orthorhombic FeIr<sub>2</sub> [Immm], dilute Bi dopant by r2SCAN => enthalpy of solution of Bi 2.02 eV, Bi dissolution enthalpy under solute-saturated conditions 2.10 eV, misfit volume of Bi 9.7 Å3
monoclinic AsOF [Cc], +2% (100) biaxial strain by HSE06+BSE => E<sub>b</sub> (lowest direct exciton) 1.290 eV, lowest bright exciton energy 4.360 eV, BSE refractive index at 589 nm 1.883